{"formula": "LaGaSn", "sg": "P3m1, trigonal", "xc": "DFT (r2SCAN)", "C11 [GPa]": 129, "C12 [GPa]": 36.0, "C13 [GPa]": 39.6, "C33 [GPa]": 77.8, "C44 [GPa]": 50.1, "C14 [GPa]": -17.5}
{"formula": "K6Na3AlSb4", "sg": "P63/mmc, hexagonal", "xc": "r2SCAN+rVV10", "principal EFG component Vzz at the K site [×10²¹ V/m²]": 1.42, "asymmetry parameter of the electric field gradient at K": 0.06, "magnitude of the K quadrupole coupling constant [MHz]": 2.08, "highest K NQR frequency [MHz]": 1.04, "principal EFG component Vzz at the Na site [×10²¹ V/m²]": -0.46, "asymmetry parameter of the electric field gradient at Na": 0.81}
{"formula": "C11H20N2O4", "sg": "P-1, triclinic", "xc": "r2SCAN+rVV10", "C45 [GPa]": -0.2, "C46 [GPa]": 0.0, "C56 [GPa]": 1.0}
{"formula": "Y2PdTe", "sg": "R3m", "xc": "r2SCAN+rVV10", "Y 4d orbital occupancy per atom": 1.9, "normalized first moment of the occupied Y 4d projected density of states about EF [eV]": -2.63, "Pd 4d orbital occupancy per atom": 9.3, "normalized first moment of the occupied Pd 4d projected density of states about EF [eV]": -3.81, "Te 5s orbital occupancy per atom": 1.7, "normalized first moment of the occupied Te 5s projected density of states about EF [eV]": -12.07}